Simulation summary

Task: estimate the DFT (r2SCAN) result for Li4As2O7 (space group P-1).
Answer: C45 -1.1 GPa, C46 -1.0 GPa and C56 1.9 GPa

Task: estimate the DFT (r2SCAN) result for orthorhombic Al5Fe6Mn (space group No. 65).
Answer: nearest-neighbour bond length d(Fe–Al) 2.51 Å and nearest-neighbour bond length d(Mn–Fe) 2.52 Å

Q: What does r2SCAN+rVV10 give for the monoclinic Cd2Mg2SeTe3(101) surface (space group No. 5)?
A: The valence band maximum below the vacuum level is 5.94 eV.

Task: estimate the r2SCAN+U+rVV10 result for KAgFeBr5 (space group C2/c).
Answer: nearest-neighbour bond length d(Fe–Br) 2.35 Å, nearest-neighbour bond length d(Ag–Br) 2.55 Å and nearest-neighbour bond length d(K–Br) 3.21 Å

Task: estimate the DFT-PBEsol result for tetragonal Pt2ZnZr (space group No. 123).
Answer: E_f -0.71 eV/atom

Task: estimate the DFT (r2SCAN) result for monoclinic Ga6Mg2Pd (space group No. 12).
Answer: absorption cross section per unit volume of a small sphere in water from 400 to 700 nm 8.8 μm²/μm³ and absorption cross section per unit volume of a small sphere in water from 700 to 1350 nm 2.6 μm²/μm³

Q: What does hybrid DFT (HSE06) give for rhombohedral BaGe2O6Zn (space group No. 148) (same cell size and shape as SrZnGe2O6)?
A: The elastic stiffness constant C13 is 73.49 GPa, the elastic stiffness constant C33 is 261.3 GPa, the elastic stiffness constant C44 is 30.32 GPa, the ν_VRH is 0.329, the polycrystalline P-wave velocity is 6.393 km/s and the v_t (polycrystal) is 3.227 km/s.

Task: estimate the r2SCAN+rVV10 with HSE06 band edges result for O substituting for Te (O_Te) in orthorhombic GeTe4Zr (space group No. 36) (Wyckoff position 4a at (0, 0.22, 0.42), chemical potentials most favourable to the defect).
Answer: formation energy E_f of the defect with charge 0 for a Fermi level at the top of the valence band 1.69 eV